Computed values

trigonal BaSiTeO$_{6}$ in P-31c by r²SCAN => average frequency weighted by the Ba partial VDOS 98 cm^-1, average frequency weighted by the Si partial VDOS 484 cm^-1, average frequency weighted by the Te partial VDOS 264 cm^-1, average frequency weighted by the O partial VDOS 496 cm^-1
orthorhombic TiO(SO$_{4}$)·H$_{2}$O in P2$_{1}$2$_{1}$2$_{1}$ by r²SCAN => average frequency weighted by the Ti partial VDOS 324 cm^-1, average frequency weighted by the H partial VDOS 1658 cm^-1, average frequency weighted by the S partial VDOS 684 cm^-1, average frequency weighted by the O partial VDOS 478 cm^-1
SrTi4(PO4)6 in R-3 by r²SCAN => average frequency weighted by the Sr partial VDOS 105 cm^-1, average frequency weighted by the Ti partial VDOS 328 cm^-1, average frequency weighted by the P partial VDOS 642 cm^-1, average frequency weighted by the O partial VDOS 508 cm^-1
Ba2SrBi2 in P-3m1 by r2SCAN+rVV10 => average frequency weighted by the Ba partial VDOS 78 cm^-1, average frequency weighted by the Sr partial VDOS 77 cm^-1, average frequency weighted by the Bi partial VDOS 65 cm^-1
trigonal Hf$_{2}$N$_{2}$Se in P-3m1 by r²SCAN => average frequency weighted by the Hf partial VDOS 151 cm^-1, average frequency weighted by the N partial VDOS 551 cm^-1, average frequency weighted by the Se partial VDOS 148 cm^-1
monoclinic Rb$_{3}$TlIn$_{2}$O$_{6}$ in C2/m by r²SCAN => average frequency weighted by the Rb partial VDOS 105 cm^-1, average frequency weighted by the Tl partial VDOS 110 cm^-1, average frequency weighted by the In partial VDOS 160 cm^-1, average frequency weighted by the O partial VDOS 354 cm^-1
monoclinic KInP$_{2}$O$_{7}$ in P2$_{1}$/c by r²SCAN => average frequency weighted by the K partial VDOS 108 cm^-1, average frequency weighted by the In partial VDOS 177 cm^-1, average frequency weighted by the P partial VDOS 646 cm^-1, average frequency weighted by the O partial VDOS 512 cm^-1
tetragonal LaYO$_{2}$Te in I4mm by r²SCAN => average frequency weighted by the La partial VDOS 137 cm^-1, average frequency weighted by the Y partial VDOS 168 cm^-1, average frequency weighted by the O partial VDOS 393 cm^-1, average frequency weighted by the Te partial VDOS 83 cm^-1